DFT results

1. intermetallic AgPd₄Sn (No. 216): rMS-RPBEl cell volume 409.6 Å³, number of formula units Z 4
2. intermetallic ScNiPt₆ (No. 225): r²SCAN cell volume 482.2 Å³, number of formula units Z 4, volume per atom 15.07 Å³
3. ZrTe₂S (No. 11): DFT-LDA cell volume (Z = 2) 196.5 Å³
4. In4BiN3 (P-43m): r2SCAN+D4 cell volume (8 atoms) 159.3 Å³, volume per atom 19.91 Å³
5. YScO₃ (yttrium scandium oxide) (No. 74): r²SCAN cell volume (Z = 4) 250.1 Å³
6. K₂TaBr₆ (potassium tantalum bromide) (No. 225): GGA-PBEsol cell volume 1103 Å³, number of formula units Z 4
7. intermetallic MnFeCoNi₅ (No. 38): HSE cell volume (Z = 2) 184.3 Å³, volume per atom 11.52 Å³
8. intermetallic Au₃InSn₂ (No. 139): r²SCAN cell volume (Z = 2) 276.2 Å³
9. Sc₃Al₅O₁₂ (scandium aluminum oxide) (No. 230): r²SCAN cell volume (Z = 8) 1589 Å³, volume per atom 9.930 Å³
10. SrBiCuS₃ (strontium bismuth copper sulfide) (No. 63): GGA-PBE cell volume (Z = 4) 554.0 Å³
11. Ta2Si (I4/mcm): r²SCAN cell volume 192.1 Å³, number of formula units Z 4
12. intermetallic CaAgIn₃ (No. 107): r²SCAN cell volume (Z = 2) 254.0 Å³
13. SrAl₂ZrO₆ (strontium aluminum zirconium oxide) (No. 123): MACE-MPA-0 (machine-learned potential) cell volume 103.2 Å³, number of atoms in the cell 10, volume per atom 10.32 Å³
14. ordered TaAs₀.₅P₀.₅ (No. 44): PET-OMAD-S (machine-learned potential) cell volume (8 atoms) 130.1 Å³
15. intermetallic TiCu₂Ga (No. 225): GGA-PBEsol cell volume 209.2 Å³, number of formula units Z 4
16. BaRh₄As₁₂ (barium rhodium arsenide) (No. 204): r2SCAN+rVV10 cell volume (Z = 2) 635.5 Å³